{"compound": "PdNi3Ge2Si2", "space_group": "Pm, monoclinic", "method": "MACE-MPA-0 (machine-learned potential)", "unit cell volume (Z = 1) [Å³]": 108.3}
{"compound": "Au2Ge", "space_group": "C2/m, monoclinic", "method": "DFT-r2SCAN", "unit cell volume (12 atoms) [Å³]": 222.1}
{"compound": "YSn2", "space_group": "Cmcm", "method": "DFT-r2SCAN", "unit cell volume (12 atoms) [Å³]": 316.5}
{"compound": "RuIrCo4", "space_group": "Amm2, orthorhombic", "method": "DFT-PBEsol", "unit cell volume [Å³]": 139.7, "number of atoms in the cell": 12}
{"compound": "Th2Ta", "space_group": "I4/mcm, tetragonal", "method": "DFT-r2SCAN", "unit cell volume (Z = 4) [Å³]": 338.6, "volume per atom [Å³]": 28.22}
{"compound": "LaMnAlO4", "space_group": "Pca21", "method": "r2SCAN+U", "unit cell volume [Å³]": 331.8, "number of atoms in the cell": 28}
{"compound": "Fe2NiSn", "space_group": "P4/mmm, tetragonal", "method": "HISS", "unit cell volume [Å³]": 57.53, "number of formula units Z": 1}
{"compound": "Zr2Ir", "space_group": "I4/mcm, tetragonal", "method": "DFT-r2SCAN", "unit cell volume (12 atoms) [Å³]": 244.3}
{"compound": "ZnAs4", "space_group": "P21/c", "method": "DFT-r2SCAN", "unit cell volume [Å³]": 219.9, "number of formula units Z": 2}
{"compound": "K2Al2As2O7", "space_group": "Cm", "method": "r2SCAN+rVV10", "unit cell volume [Å³]": 427.7, "number of formula units Z": 2}
{"compound": "Cs", "space_group": "P63/mmc", "method": "DFT-PBE", "unit cell volume [Å³]": 235.9, "number of atoms in the cell": 2, "volume per atom [Å³]": 117.9}
{"compound": "CaCd2Al2Se6", "space_group": "P1, triclinic", "method": "DFT-r2SCAN", "unit cell volume [Å³]": 318.6, "number of formula units Z": 1, "volume per atom [Å³]": 28.97}
{"compound": "Ir4Au5", "space_group": "I4/mmm, tetragonal", "method": "DFT-PBEsol", "unit cell volume (Z = 2) [Å³]": 286.4}
{"compound": "GaNb4Se8", "space_group": "R3m, rhombohedral", "method": "DFT-r2SCAN", "unit cell volume (hexagonal axes) [Å³]": 869.3, "number of atoms in the cell": 39, "volume per atom [Å³]": 22.29}
{"compound": "edenharterite TlPbAs3S6", "method": "DFT-r2SCAN", "unit cell volume [Å³]": 4516, "number of atoms in the cell": 176}
{"compound": "Ca2Al3GaTe8", "space_group": "Pm", "method": "PET-OMat-S (machine-learned potential)", "unit cell volume [Å³]": 454.4, "number of formula units Z": 1}